DFT results

At the r2SCAN+rVV10 shifted to the HSE06 gap level, C13H14CuN4O2S in P-1, triclinic shows a refractive index at 589 nm in a direction 45° from the b axis of 1.68, a refractive index at 589 nm for light polarized almost perpendicular to the bc plane of 2.13 and a refractive index at 43° from [001] at a wavelength of 589 nm of 2.61. According to r2SCAN, Cu4Ni2Sn3Sb3 in R32 has a wavenumber of the lowest-lying optical phonon at the Brillouin zone centre (negative if imaginary) of 77.93 cm⁻¹. At the PBEsol level, MgSiN2 in Cm, monoclinic shows a wavenumber of the lowest-lying optical phonon at the Brillouin zone centre (negative if imaginary) of 165.8 cm⁻¹, a mean clamped-ion dielectric constant of 4.635 and a static refractive index n(0) averaged over directions of 2.153. According to HSE06 + spin-orbit coupling, CdP2 in I4_122, tetragonal has an intrinsic Seebeck coefficient along the a axis at 900 K of 173 μV/K and an intrinsic Scc(900 K) of -422 μV/K. According to r2SCAN, Ca3LaIn4 in P4/mmm, tetragonal has a Ca 3d PDOS at EF (states/eV/Ca atom) of 0.31, a La 5d PDOS at EF (states/eV/La atom) of 0.80, a La 4f PDOS at EF (states/eV/La atom) of 0.094, an In 5s PDOS at EF (states/eV/In atom) of 0.039 and an In 5p PDOS at EF (states/eV/In atom) of 0.42. According to r2SCAN+SOC, a (010)-oriented surface of SrInClBr2 in P2_1/m, monoclinic (film thickness 11.8 Å) has a CBM depth below vacuum of 2.24 eV. At the r2SCAN level, a substitutional Al impurity at the Cd site (Al_Cd) in MgCdHg2Te4 in R3m, rhombohedral (sublattice concentration 1/4) shows a unit cell dimension a of 4.655 angstrom, a c of 44.82 angstrom, a mean dopant-site bond length (CN = 4) of 2.696 angstrom and a change in average atomic volume of 0.114 %. At the HSE06 + spin-orbit coupling level, p-type carriers in SrHfV2O8 in C2/m, monoclinic shows a maximum PF/τ at 300 K of 9.2 ×10¹⁰ W/(m K² s), a maximum PF/τ at 600 K of 24 ×10¹⁰ W/(m K² s) and a maximum PF/τ at 900 K of 31 ×10¹⁰ W/(m K² s). According to r2SCAN, WRh6Pt in C2/m, monoclinic has a modulus of elasticity in shear of 147 GPa, an E-modulus of 378 GPa, a lateral contraction ratio ν of 0.28, a ρ_calc of 14.6 g cm⁻³, a bulk modulus (K) of 287 GPa and an elastic anisotropy index Aᵁ of 0.36. At the r2SCAN+U level, BaCo2O4 in Pmmn, orthorhombic shows a Pugh's ratio B/G of 2.63, a speed of sound (longitudinal) of 6.05 km s⁻¹, a transverse sound velocity of 3.04 km s⁻¹, a mean acoustic wave velocity of 3.41 km s⁻¹, a Debye temperature of 439 K and a minimum phonon thermal conductivity of 1.3 W/m·K. According to r2SCAN, Sb as a dilute alloying solute in ScPdGe in P-62m, hexagonal (remark: it replaces Ge) has a solution energy referenced to the solute chemical potential at saturation of 0.61 eV and a solute relaxation volume of 9.2 Å³ per solute atom. At the r2SCAN level, Fe2Al3Ga in C2 (+0.5% biaxial strain in the (001) plane) shows an E_strained − E_unstrained of 0.661 meV/atom and an average in-plane stress (tensile positive) of 1.662 GPa.